Sm2Sn2O7 in Fd-3m
functional: DD-r²SCANH
remark: 4f levels left out
offset of the lowest direct gap above the band gap computed with DD-r²SCANH: 0.00 eV

ordered In0.5Al0.5F3 in P312
functional: DD-r²SCANH with spin-orbit coupling
offset of the lowest direct gap above the band gap computed with DD-r²SCANH: 0.25 eV

zinc blende ZnTe
functional: DD-r²SCANH with spin-orbit coupling
offset of the lowest direct gap above the band gap computed with DD-r²SCANH: 0.00 eV

Sr3CuAsTe2 in P63/mmc
functional: DD-r²SCANH with spin-orbit coupling
offset of the lowest direct gap above the band gap computed with DD-r²SCANH: 0.02 eV

Cd5Te4Se in P3m1
functional: DD-r²SCANH with spin-orbit coupling
offset of the lowest direct gap above the band gap computed with DD-r²SCANH: 0.00 eV

ScTeI in Pmmn
functional: DD-r²SCANH with spin-orbit coupling
offset of the lowest direct gap above the band gap computed with DD-r²SCANH: 0.03 eV

W2O3(BO3)2 in R32
functional: DD-r²SCANH with spin-orbit coupling
offset of the lowest direct gap above the band gap computed with DD-r²SCANH: 0.06 eV

LiTiIrSn in F-43m
functional: DD-r²SCANH with spin-orbit coupling
offset of the lowest direct gap above the band gap computed with DD-r²SCANH: 0.50 eV

calcium sulfate in R3m
functional: DD-r²SCANH
offset of the lowest direct gap above the band gap computed with DD-r²SCANH: 0.00 eV

AgMgInSe3 in C2221
functional: DD-r²SCANH with spin-orbit coupling
offset of the lowest direct gap above the band gap computed with DD-r²SCANH: 0.00 eV

MgAl2GeN4 in I-42m
functional: DD-r²SCANH with spin-orbit coupling
offset of the lowest direct gap above the band gap computed with DD-r²SCANH: 0.00 eV

In6Ti2O13 in R-3
functional: DD-r²SCANH with spin-orbit coupling
offset of the lowest direct gap above the band gap computed with DD-r²SCANH: 0.00 eV